First-principles data

- hexagonal ScRuGa (No. 189): r2SCAN ΔE_hull 0.0 meV per atom, energy of cohesion 5.05 eV/atom, DOS at the Fermi level 0.49 per eV per atom, band-structure Sommerfeld coefficient γ_band 3.51 mJ/(mol K²), ρ 7.37 g/cm³
- orthorhombic Y₂Zn₃Ge (No. 69): r2SCAN ΔE_hull 20 meV per atom, energy of cohesion 3.36 eV/atom, DOS at the Fermi level 0.59 per eV per atom, band-structure Sommerfeld coefficient γ_band 8.40 mJ/(mol K²), ρ 6.22 g/cm³
- tetragonal V₂MoFe (No. 123): r2SCAN ΔE_hull 39 meV per atom, energy of cohesion 4.99 eV/atom, DOS at the Fermi level 0.62 per eV per atom, band-structure Sommerfeld coefficient γ_band 5.84 mJ/(mol K²), ρ 7.81 g/cm³
- C40 TaSi2 (P6422): Eliashberg theory (on r²SCAN's linear response, with PBEsol's spin-orbit correction) Sommerfeld coefficient γ (r2SCAN, SOC-corrected where applicable) 3.15 mJ/(mol K²), anisotropic Eliashberg Tc (r2SCAN, with any spin-orbit correction) 0.5 K, EPC constant λ 0.40, Tc (isotropic Migdal–Eliashberg) 0.4 K, clean-limit λL (r2SCAN, SOC-corrected where applicable) 64 nm, ξ0 (clean limit, r2SCAN + any SOC correction) 1100 nm; vs experiment: Sommerfeld coefficient = 3.21 mJ/(mol K²) (low-temperature specific heat), superconducting temperature = 0.353 K